DFT-LDA run on Ag₂AuGaF₆ (C2/m, #12) finished: unit cell volume (Z = 2) = 251.2 Å³
r²SCAN+D3(BJ) run on La5C (R-3m) finished: conventional cell volume (hexagonal axes) = 573.8 Å³, number of atoms in the cell = 18
DFT (PBEsol) run on rhombohedral perovskite praseodymium aluminate finished: cell volume V (hexagonal axes) = 314.2 Å³, number of atoms in the cell = 30
hybrid DFT (HSE06) run on Sr2Cu2In (Immm) finished: volume of the unit cell = 263.8 Å³, number of atoms in the cell = 10
PET-OMat-S+D3(BJ) (machine-learned potential) run on Zn₂SeS (P4̄m2, #115) finished: volume of the conventional unit cell = 84.08 Å³, number of formula units Z = 1, volume per atom = 21.02 Å³
rev-vdW-DF2 run on InGaS₃ (R3m, #160) finished: cell volume V (hexagonal axes, 15 atoms) = 310.0 Å³, volume per atom = 20.66 Å³
SevenNet-0 (machine-learned potential) run on Nb2Pd2Pt (Cmcm) finished: unit cell volume (Z = 4) = 331.2 Å³
DFT (r2SCAN) run on TiAu4 (I4/m) finished: unit cell volume (10 atoms) = 170.0 Å³